{"formula": "Co2 Ni4 Pd3", "sg": "C2/m", "xc": "EAM (force field)", "cell volume [Å³]": 224.7, "number of atoms in the cell": 18, "volume per atom [Å³]": 12.48}
{"formula": "LiFeAs2O7", "sg": "C2", "xc": "r²SCAN+U", "cell volume (22 atoms) [Å³]": 257.0}
{"formula": "Lu1 Nb1 O4", "sg": "F-43m", "xc": "r²SCAN+D3(BJ)", "volume of the unit cell (24 atoms) [Å³]": 737.0}
{"formula": "V5Ni", "sg": "P2/m", "xc": "BEEF-vdW", "cell volume (6 atoms) [Å³]": 77.97, "volume per atom [Å³]": 13.00}
{"formula": "Ag4 Ba3 Sn4", "sg": "Immm", "xc": "DFT (r2SCAN)", "unit cell volume (22 atoms) [Å³]": 661.8}
{"formula": "MnGaN2", "sg": "Pna21", "xc": "DFT (r2SCAN)", "cell volume V (Z = 4) [Å³]": 184.2}
{"formula": "Ba1 F1 Hg1 P1", "sg": "P4/nmm", "xc": "r²SCAN+rVV10", "cell volume V (Z = 2) [Å³]": 176.2}
{"formula": "As1 I1 Sr2", "sg": "R-3m", "xc": "r²SCAN+rVV10", "cell volume (hexagonal axes, Z = 3) [Å³]": 424.9}
{"formula": "Nb3 Se1 Te5", "sg": "Cm", "xc": "DFT (PBE)", "cell volume (18 atoms) [Å³]": 454.7, "volume per atom [Å³]": 25.26}
{"formula": "Bi1 Ca1 Rb1", "sg": "P4/nmm", "xc": "DFT (r2SCAN)", "unit-cell volume [Å³]": 258.1, "number of atoms in the cell": 6, "volume per atom [Å³]": 43.02}
{"formula": "N1 Nb2", "sg": "Pnnm", "xc": "DFT (r2SCAN)", "unit cell volume (6 atoms) [Å³]": 80.76, "volume per atom [Å³]": 13.46}
{"formula": "ThRh3Si2", "sg": "P6/mmm", "xc": "r²SCAN+rVV10", "volume of the unit cell [Å³]": 97.56, "number of atoms in the cell": 6}
{"formula": "Fe1 Ga3", "sg": "P42/mnm", "xc": "DFT (PBE)", "unit-cell volume [Å³]": 259.6, "number of atoms in the cell": 16}
{"formula": "Ge8 Si1 Sn3", "sg": "P3m1", "xc": "MACE-MPA-0 (machine-learned potential)", "volume of the unit cell [Å³]": 312.0, "number of formula units Z": 1, "volume per atom [Å³]": 26.00}
{"formula": "Ag1 Br1 O2 Sr2", "sg": "R-3m", "xc": "DFT (PBEsol)", "unit-cell volume (hexagonal axes) [Å³]": 408.1, "number of formula units Z": 3, "volume per atom [Å³]": 22.67}
{"formula": "YSc4GaN6", "sg": "P2/m", "xc": "SevenNet-l3i5 (machine-learned potential)", "unit-cell volume (12 atoms) [Å³]": 142.1, "volume per atom [Å³]": 11.84}
{"formula": "K2NiF4-type Sr2TiO4", "xc": "DFT (r2SCAN)", "cell volume (14 atoms) [Å³]": 191.3}
{"formula": "natisite-type Na2TiGeO5", "xc": "DFT (r2SCAN)", "conventional cell volume [Å³]": 226.8, "number of formula units Z": 2, "volume per atom [Å³]": 12.60}
{"formula": "Li1 O1", "sg": "Pnma", "xc": "PET-OMAD-S (machine-learned potential)", "unit cell volume [Å³]": 129.7, "number of atoms in the cell": 16, "volume per atom [Å³]": 8.104}
{"formula": "Ge1 S1 Se1", "sg": "P-4", "xc": "r²SCAN+rVV10", "conventional cell volume (12 atoms) [Å³]": 301.2}
{"formula": "Au1 Cu1 Mg1 O4", "sg": "Imma", "xc": "DFT (r2SCAN)", "unit cell volume (28 atoms) [Å³]": 373.2}
{"formula": "Ga2 Mg1 S1 Se1 Te2", "sg": "P1", "xc": "DFT (PBEsol)", "unit-cell volume [Å³]": 191.5, "number of formula units Z": 1}
{"formula": "Ir7 Ni5", "sg": "Pmm2", "xc": "DFT (PBEsol)", "conventional cell volume [Å³]": 152.3, "number of formula units Z": 1}
{"formula": "CsRbAs2H2", "sg": "Cm", "xc": "r²SCAN+D4", "volume of the unit cell [Å³]": 328.3, "number of formula units Z": 2}
{"formula": "Tl2OsBr6", "sg": "Fm-3m", "xc": "DFT (r2SCAN)", "unit-cell volume (Z = 4) [Å³]": 1094, "volume per atom [Å³]": 30.39}
{"formula": "Li1 Na5 O3", "sg": "Cm", "xc": "DFT (PBE)", "cell volume V (Z = 2) [Å³]": 247.9}
{"formula": "Ba1 Ge2 Ir2 La1", "sg": "P4mm", "xc": "DFT (r2SCAN)", "cell volume [Å³]": 145.2, "number of formula units Z": 1, "volume per atom [Å³]": 24.21}
{"formula": "Cu1 In3 Sb2 Te2", "sg": "P-4m2", "xc": "r²SCANh", "unit cell volume [Å³]": 260.4, "number of atoms in the cell": 8}
{"formula": "TlBi", "sg": "R-3m", "xc": "PET-OMAD-S (machine-learned potential)", "unit cell volume (hexagonal axes) [Å³]": 179.2, "number of formula units Z": 3}
{"formula": "Fe13Co3", "sg": "Pm-3m", "xc": "DFT (r2SCAN)", "volume of the conventional unit cell (Z = 1) [Å³]": 183.5}
{"formula": "Cd7 K2 Mg1", "sg": "I4/mmm", "xc": "DFT (r2SCAN)", "unit cell volume (20 atoms) [Å³]": 567.0, "volume per atom [Å³]": 28.35}
{"formula": "Pd5 Ti1", "sg": "F-43m", "xc": "PET-OMat-S (machine-learned potential)", "unit cell volume [Å³]": 387.2, "number of formula units Z": 4, "volume per atom [Å³]": 16.13}